Simulation summary

| formula | space group | case | experimental value | functional | remark | result |
|---|---|---|---|---|---|---|
| YFeSi | P4/nmm | - | - | r2SCAN+rVV10 | - | modulus of rigidity (G) 60 GPa; Young's modulus (Y) 148 GPa |
| BaRh5Sb3 | Cmcm | - | - | r2SCAN | - | barium 5d density of states at the Fermi energy per eV per barium atom 0.24; rhodium 4d density of states at the Fermi energy per eV per rhodium atom 0.59; antimony 5s density of states at the Fermi energy per eV per antimony atom 0.024; antimony 5p density of states at the Fermi energy per eV per antimony atom 0.29 |
| GaNaSSe | Cc | - | - | r2SCAN+rVV10 | - | d_NN(Ga–S) 2.27 Å; d_NN(Ga–Se) 2.40 Å; d_NN(Na–S) 2.75 Å |
| Sb2AsS2 | C2/m | Rh substituting for Sb (3-fold site), 1 in 12 | - | rev-vdW-DF2 | - | density of electronic states g(E) within roughly 0.4 eV on either side of the Fermi level 0.076 states/eV per atom |
| Fe3I4S | P1 | - | - | r2SCAN+U+rVV10 | - | ρ_calc 4.27 g cm⁻³; signed distance to the hull of all other phases (positive above) 72 meV atom⁻¹ |
| Al2AuPt3Y2 | P3m1 | - | - | PBEsol | - | density of electronic states g(E) within roughly 0.2 eV on either side of the Fermi level 0.537 states/eV per atom; Hill-averaged shear modulus G_H 48.12 GPa; modulus of elasticity (Hill average) 129.1 GPa; elastic constant C11 207.2 GPa; elastic constant C12 129.0 GPa; elastic constant C13 92.14 GPa |
| BeO | P63/m | - | BeO (bromellite, P63mc): highest zone-centre phonon 1097 cm⁻¹ (Raman) | PBEsol | without LO-TO splitting | ω_max(Γ) 1044 cm^-1 |
| Cl8Ga2NaTl | R-3 | - | - | r2SCAN+rVV10 | - | m_h* (ab plane) 12 m_e; hole mass parallel to the c-axis 7.8 m_e |